First-principles data

anti-Th3P4-type La$_4$Sb$_3$ | r2SCAN+rVV10 | vibrational free energy at 50 K: 17 meV atom⁻¹ | vibrational free energy at 100 K: 9 meV atom⁻¹ | vibrational free energy at 200 K: -21 meV atom⁻¹ | vibrational free energy at 298 K: -63 meV atom⁻¹ | vibrational free energy at 600 K: -237 meV atom⁻¹ | vibrational free energy at 1000 K: -527 meV atom⁻¹
WMoTe2Se2 (space group P-6m2) | r2SCAN+rVV10 | vibrational free energy at 50 K: 32 meV atom⁻¹ | vibrational free energy at 100 K: 28 meV atom⁻¹ | vibrational free energy at 200 K: 10 meV atom⁻¹ | vibrational free energy at 298 K: -19 meV atom⁻¹ | vibrational free energy at 600 K: -151 meV atom⁻¹ | vibrational free energy at 1000 K: -386 meV atom⁻¹
CuNi$_9$O$_{10}$ (space group P-1) | r2SCAN+U | vibrational free energy at 50 K: 59 meV atom⁻¹ | vibrational free energy at 100 K: 58 meV atom⁻¹ | vibrational free energy at 200 K: 50 meV atom⁻¹ | vibrational free energy at 298 K: 34 meV atom⁻¹ | vibrational free energy at 600 K: -52 meV atom⁻¹ | vibrational free energy at 1000 K: -223 meV atom⁻¹
AgAlF$_6$Zn (space group P-31c) | DFT-r2SCAN | vibrational free energy at 50 K: 53 meV atom⁻¹ | vibrational free energy at 100 K: 51 meV atom⁻¹ | vibrational free energy at 200 K: 37 meV atom⁻¹ | vibrational free energy at 298 K: 15 meV atom⁻¹ | vibrational free energy at 600 K: -90 meV atom⁻¹ | vibrational free energy at 1000 K: -286 meV atom⁻¹
Gd2BiO2 (space group I4/mmm) | DFT-r2SCAN | vibrational free energy at 50 K: 42 meV atom⁻¹ | vibrational free energy at 100 K: 37 meV atom⁻¹ | vibrational free energy at 200 K: 18 meV atom⁻¹ | vibrational free energy at 298 K: -11 meV atom⁻¹ | vibrational free energy at 600 K: -139 meV atom⁻¹ | vibrational free energy at 1000 K: -367 meV atom⁻¹
C$_3$H$_6$LiO$_7$P (space group P-1) | r2SCAN+rVV10 | vibrational free energy at 50 K: 176 meV atom⁻¹ | vibrational free energy at 100 K: 175 meV atom⁻¹ | vibrational free energy at 200 K: 169 meV atom⁻¹ | vibrational free energy at 298 K: 159 meV atom⁻¹ | vibrational free energy at 600 K: 104 meV atom⁻¹ | vibrational free energy at 1000 K: -10 meV atom⁻¹
Ba$_2$Sn (space group Pnma) | DFT-r2SCAN | vibrational free energy at 50 K: 11 meV atom⁻¹ | vibrational free energy at 100 K: 0.0 meV atom⁻¹ | vibrational free energy at 200 K: -38 meV atom⁻¹ | vibrational free energy at 298 K: -89 meV atom⁻¹ | vibrational free energy at 600 K: -288 meV atom⁻¹ | vibrational free energy at 1000 K: -611 meV atom⁻¹
Br$_3$Ca$_2$O$_2$ (space group C2/m) | r2SCAN+rVV10 | vibrational free energy at 50 K: 36 meV atom⁻¹ | vibrational free energy at 100 K: 31 meV atom⁻¹ | vibrational free energy at 200 K: 9 meV atom⁻¹ | vibrational free energy at 298 K: -24 meV atom⁻¹ | vibrational free energy at 600 K: -165 meV atom⁻¹ | vibrational free energy at 1000 K: -411 meV atom⁻¹
As$_2$BaO$_6$ (space group C2/c) | DFT-r2SCAN | vibrational free energy at 50 K: 74 meV atom⁻¹ | vibrational free energy at 100 K: 72 meV atom⁻¹ | vibrational free energy at 200 K: 62 meV atom⁻¹ | vibrational free energy at 298 K: 45 meV atom⁻¹ | vibrational free energy at 600 K: -41 meV atom⁻¹ | vibrational free energy at 1000 K: -208 meV atom⁻¹
defect chalcopyrite Al$_2$HgTe$_4$ | r2SCAN+rVV10 | vibrational free energy at 50 K: 26 meV atom⁻¹ | vibrational free energy at 100 K: 19 meV atom⁻¹ | vibrational free energy at 200 K: -8 meV atom⁻¹ | vibrational free energy at 298 K: -46 meV atom⁻¹ | vibrational free energy at 600 K: -204 meV atom⁻¹ | vibrational free energy at 1000 K: -473 meV atom⁻¹
AlGd$_3$NiS$_7$ (space group P6$_3$) | DFT-r2SCAN | vibrational free energy at 50 K: 38 meV atom⁻¹ | vibrational free energy at 100 K: 35 meV atom⁻¹ | vibrational free energy at 200 K: 18 meV atom⁻¹ | vibrational free energy at 298 K: -8 meV atom⁻¹ | vibrational free energy at 600 K: -131 meV atom⁻¹ | vibrational free energy at 1000 K: -352 meV atom⁻¹
In3GaO6 (space group R-3) | DFT-r2SCAN | vibrational free energy at 50 K: 63 meV atom⁻¹ | vibrational free energy at 100 K: 62 meV atom⁻¹ | vibrational free energy at 200 K: 53 meV atom⁻¹ | vibrational free energy at 298 K: 36 meV atom⁻¹ | vibrational free energy at 600 K: -51 meV atom⁻¹ | vibrational free energy at 1000 K: -222 meV atom⁻¹
CuNiO$_2$ (space group C2/m) | r2SCAN+U | vibrational free energy at 50 K: 60 meV atom⁻¹ | vibrational free energy at 100 K: 59 meV atom⁻¹ | vibrational free energy at 200 K: 50 meV atom⁻¹ | vibrational free energy at 298 K: 34 meV atom⁻¹ | vibrational free energy at 600 K: -54 meV atom⁻¹ | vibrational free energy at 1000 K: -227 meV atom⁻¹
CdSn$_2$F$_6$·6H$_2$O (space group P-1) | r2SCAN+rVV10 | vibrational free energy at 50 K: 168 meV atom⁻¹ | vibrational free energy at 100 K: 166 meV atom⁻¹ | vibrational free energy at 200 K: 155 meV atom⁻¹ | vibrational free energy at 298 K: 138 meV atom⁻¹ | vibrational free energy at 600 K: 59 meV atom⁻¹ | vibrational free energy at 1000 K: -90 meV atom⁻¹
Tb3CuSnS7 (space group P6_3, #173) | DFT-r2SCAN | vibrational free energy at 50 K: 35 meV atom⁻¹ | vibrational free energy at 100 K: 31 meV atom⁻¹ | vibrational free energy at 200 K: 12 meV atom⁻¹ | vibrational free energy at 298 K: -17 meV atom⁻¹ | vibrational free energy at 600 K: -147 meV atom⁻¹ | vibrational free energy at 1000 K: -380 meV atom⁻¹
AsBaSe$_3$ (space group P2$_1$/c) | r2SCAN+rVV10 | vibrational free energy at 50 K: 23 meV atom⁻¹ | vibrational free energy at 100 K: 17 meV atom⁻¹ | vibrational free energy at 200 K: -10 meV atom⁻¹ | vibrational free energy at 298 K: -48 meV atom⁻¹ | vibrational free energy at 600 K: -209 meV atom⁻¹ | vibrational free energy at 1000 K: -481 meV atom⁻¹
Ba$_3$Cu$_3$O$_{12}$Sc$_4$ (space group I4/mcm) | DFT-r2SCAN | vibrational free energy at 50 K: 56 meV atom⁻¹ | vibrational free energy at 100 K: 54 meV atom⁻¹ | vibrational free energy at 200 K: 43 meV atom⁻¹ | vibrational free energy at 298 K: 23 meV atom⁻¹ | vibrational free energy at 600 K: -75 meV atom⁻¹ | vibrational free energy at 1000 K: -261 meV atom⁻¹
In$_6$O$_{12}$Re (space group R-3) | DFT-r2SCAN | vibrational free energy at 50 K: 61 meV atom⁻¹ | vibrational free energy at 100 K: 59 meV atom⁻¹ | vibrational free energy at 200 K: 48 meV atom⁻¹ | vibrational free energy at 298 K: 29 meV atom⁻¹ | vibrational free energy at 600 K: -65 meV atom⁻¹ | vibrational free energy at 1000 K: -247 meV atom⁻¹
Br$_2$Sn (space group Pnma) | r2SCAN+rVV10 | vibrational free energy at 50 K: 14 meV atom⁻¹ | vibrational free energy at 100 K: 5 meV atom⁻¹ | vibrational free energy at 200 K: -29 meV atom⁻¹ | vibrational free energy at 298 K: -74 meV atom⁻¹ | vibrational free energy at 600 K: -259 meV atom⁻¹ | vibrational free energy at 1000 K: -564 meV atom⁻¹
Na2Dy2B2TeO10 (space group P21/c) | DFT-r2SCAN | vibrational free energy at 50 K: 82 meV atom⁻¹ | vibrational free energy at 100 K: 80 meV atom⁻¹ | vibrational free energy at 200 K: 71 meV atom⁻¹ | vibrational free energy at 298 K: 56 meV atom⁻¹ | vibrational free energy at 600 K: -26 meV atom⁻¹ | vibrational free energy at 1000 K: -187 meV atom⁻¹
Fe$_6$GaGe (space group P4/mmm) | DFT-r2SCAN | vibrational free energy at 50 K: 38 meV atom⁻¹ | vibrational free energy at 100 K: 36 meV atom⁻¹ | vibrational free energy at 200 K: 22 meV atom⁻¹ | vibrational free energy at 298 K: -2 meV atom⁻¹ | vibrational free energy at 600 K: -117 meV atom⁻¹ | vibrational free energy at 1000 K: -329 meV atom⁻¹
NaCdPO4 (space group Pnma) | DFT-r2SCAN | vibrational free energy at 50 K: 78 meV atom⁻¹ | vibrational free energy at 100 K: 76 meV atom⁻¹ | vibrational free energy at 200 K: 66 meV atom⁻¹ | vibrational free energy at 298 K: 49 meV atom⁻¹ | vibrational free energy at 600 K: -38 meV atom⁻¹ | vibrational free energy at 1000 K: -206 meV atom⁻¹
LaAg$_3$(CN)$_6$·3H$_2$O (space group P6$_3$/mcm) | r2SCAN+rVV10 | vibrational free energy at 50 K: 135 meV atom⁻¹ | vibrational free energy at 100 K: 132 meV atom⁻¹ | vibrational free energy at 200 K: 119 meV atom⁻¹ | vibrational free energy at 298 K: 99 meV atom⁻¹ | vibrational free energy at 600 K: 6 meV atom⁻¹ | vibrational free energy at 1000 K: -166 meV atom⁻¹
Ba$_3$MgO$_9$Sb$_2$ (space group P6$_3$/mmc) | DFT-r2SCAN | vibrational free energy at 50 K: 58 meV atom⁻¹ | vibrational free energy at 100 K: 56 meV atom⁻¹ | vibrational free energy at 200 K: 43 meV atom⁻¹ | vibrational free energy at 298 K: 23 meV atom⁻¹ | vibrational free energy at 600 K: -77 meV atom⁻¹ | vibrational free energy at 1000 K: -266 meV atom⁻¹